DFT results

Formula, Functional, Remark, Valence band discontinuity ΔE_v (positive if higher in Ge) [eV]
amorphous Nb2Si2O9 on Ge, r2SCAN with hybrid band edges, a learned potential made the glass; this method failed its lab check, 4.638